Computed values

AlO(OH) (space group R3m) | r2SCAN, for one domain at 0 K | magnitude of the longitudinal piezoelectric coefficient d_33 along c: 15.0 pC/N